Computed values

Calculations on Al4PtScGe2 (space group #166) with r²SCAN yield an ε2 at 3 eV excluding the intraband (Drude) term of 13 and an ε2 at 5 eV excluding the intraband (Drude) term of 12.
With r²SCAN, we obtain for Sr3CaGa2 (space group Immm) a volume scaling exponent of the magnetic moment of 1.11 and a bulk modulus of 22.4 GPa.